Computed values

HSE06 with spin–orbit coupling gives electrons in Y2(CN2)3 (C2/m) a thermopower at 600 K for a doping level of 1e+18 cm⁻³ of -651 μV K⁻¹, a thermopower at 600 K for a doping level of 1e+19 cm⁻³ of -453 μV K⁻¹, a thermopower at 600 K for a doping level of 1e+20 cm⁻³ of -254 μV K⁻¹ and a thermopower at 600 K for a doping level of 1e+21 cm⁻³ of -68 μV K⁻¹.
HSE06 with spin–orbit coupling gives holes in Ca2GeS4 (Pnma) a thermopower at 600 K for a doping level of 1e+18 cm⁻³ of 725 μV K⁻¹, a thermopower at 600 K for a doping level of 1e+19 cm⁻³ of 527 μV K⁻¹, a thermopower at 600 K for a doping level of 1e+20 cm⁻³ of 330 μV K⁻¹ and a thermopower at 600 K for a doping level of 1e+21 cm⁻³ of 141 μV K⁻¹.